First-principles data

DFT-LDA run on Ag3 As1 Ca3 P2 [P-6] finished: unit-cell volume (9 atoms) = 171.7 Å³, volume per atom = 19.07 Å³